{"formula": "Eu3ZrP4O16", "sg": "Cm, no. 8", "xc": "DFT-r2SCAN", "magnetic polarization J [T]": 0.75, "DOS spin polarization at EF [%]": 100}
{"formula": "Sc6PTe5", "sg": "C2/m, no. 12", "xc": "DFT-r2SCAN", "magnetic polarization J [T]": 0.031, "DOS spin polarization at EF [%]": -39}
{"formula": "TiUSr2S6", "sg": "C2/m, no. 12", "xc": "DFT-r2SCAN", "magnetic polarization J [T]": 0.097, "DOS spin polarization at EF [%]": 100}
{"formula": "Cu2Co7Zr3", "sg": "R-3m, no. 166", "xc": "DFT-r2SCAN", "magnetic polarization J [T]": 0.47, "DOS spin polarization at EF [%]": 24}
{"formula": "IrRhNiV", "sg": "Pmmm, no. 47", "xc": "DFT-r2SCAN", "magnetic polarization J [T]": 0.14, "DOS spin polarization at EF [%]": -17}
{"formula": "Pu3SrTl2O12", "sg": "P-1, no. 2", "xc": "r2SCAN+U", "magnetic polarization J [T]": 0.077}
{"formula": "U2PaNa2S6", "sg": "C2/m, no. 12", "xc": "r2SCAN+rVV10", "magnetic polarization J [T]": 0.29}
{"formula": "PdBa8N2", "sg": "C2/m, no. 12", "xc": "r2SCAN+rVV10", "magnetic polarization J [T]": 0.009, "DOS spin polarization at EF [%]": -6}
{"formula": "PtKCs2O2", "sg": "Pnnm, no. 58", "xc": "r2SCAN+rVV10", "magnetic polarization J [T]": 0.077}
{"formula": "Al9Zn4Sc11", "sg": "Cmmm, no. 65", "xc": "DFT-r2SCAN", "magnetic polarization J [T]": 0.007, "DOS spin polarization at EF [%]": 4}
{"formula": "CuV3P4O16", "sg": "Pm, no. 6", "xc": "r2SCAN+U", "magnetic polarization J [T]": 0.17}
{"formula": "La6Ni3Zn", "sg": "P21/m", "xc": "DFT-r2SCAN", "magnetic polarization J [T]": 0.025, "DOS spin polarization at EF [%]": 5}
{"formula": "ReBa2O3N", "sg": "Cmcm, no. 63", "xc": "DFT-r2SCAN", "magnetic polarization J [T]": 0.056, "DOS spin polarization at EF [%]": -85}
{"formula": "TiMn3P6Te2O24", "sg": "R3, no. 146", "xc": "r2SCAN+U", "magnetic polarization J [T]": 0.12}
{"formula": "FeNiTl2F6", "sg": "I4/mmm, no. 139", "xc": "r2SCAN+U", "magnetic polarization J [T]": 0.16}
{"formula": "In4MnAgS8", "sg": "R3m, no. 160", "xc": "DFT-r2SCAN", "magnetic polarization J [T]": 0.15, "DOS spin polarization at EF [%]": 100}